First-principles data

formula	symmetry	functional	net magnetic moment [μB per formula unit]
Cs2LiV3F12	R-3m	r2SCAN	5.99
orthorhombic scandium cobalt silicide (ScCoSi3)	Cmmm, #65	r2SCAN	0.00
monoclinic niobium manganese sulfide (NbMn2S6)	C2/m, #12	r²SCAN+rVV10	5.20
LiScHf2S6	P-31m	r2SCAN	0.00